Within DFT-r2SCAN, monostrontium ruthenate (SrRuO3) (space group R-3c) is found to have a distance between the nearest ruthenium and oxygen atoms of 1.99 angstrom and a distance between the nearest strontium and oxygen atoms of 2.50 angstrom.
Sr2NiFeO6 (space group Fm-3m) was studied in r²SCAN+U, where its distance between the nearest iron and oxygen atoms equals 1.89 angstrom, its distance between the nearest nickel and oxygen atoms equals 1.93 angstrom and its distance between the nearest strontium and oxygen atoms equals 2.71 angstrom.
NaPb2LaS4 (space group I4/mmm) was studied in r²SCAN+rVV10, where its distance between the nearest lanthanum and sulfur atoms equals 2.88 angstrom, its distance between the nearest sodium and sulfur atoms equals 2.94 angstrom and its distance between the nearest lead and sulfur atoms equals 2.94 angstrom.
Fe3Rh2Ir6 (space group P-1) was studied in DFT-r2SCAN, where its distance between the nearest iron and iridium atoms equals 2.63 angstrom, its distance between the nearest iron and rhodium atoms equals 2.65 angstrom and its Ir–Ir nearest-neighbor distance equals 2.65 angstrom.
Within DFT-r2SCAN, Ti2Nb2Ni2C (space group I-4m2) is found to have a distance between the nearest titanium and carbon atoms of 2.12 angstrom, a distance between the nearest niobium and carbon atoms of 2.14 angstrom and a distance between the nearest titanium and nickel atoms of 2.46 angstrom.
Ba3NiOs2O9 (space group P-3m1) was studied in r²SCAN+U, where its distance between the nearest osmium and oxygen atoms equals 1.93 angstrom, its distance between the nearest nickel and oxygen atoms equals 2.10 angstrom and its distance between the nearest barium and oxygen atoms equals 2.82 angstrom.
Within DFT-r2SCAN, AlP3 (space group R-3m) is found to have a P–P nearest-neighbor distance of 2.20 angstrom and a distance between the nearest aluminum and phosphorus atoms of 2.49 angstrom.
C10H18CaCl2F2N2O4 (space group P2_1) was studied in r²SCAN+rVV10, where its distance between the nearest oxygen and hydrogen atoms equals 0.97 angstrom, its distance between the nearest nitrogen and hydrogen atoms equals 1.02 angstrom, its distance between the nearest carbon and hydrogen atoms equals 1.08 angstrom, its distance between the nearest carbon and oxygen atoms equals 1.24 angstrom, its C–C nearest-neighbor distance equals 1.32 angstrom and its distance between the nearest carbon and fluorine atoms equals 1.32 angstrom.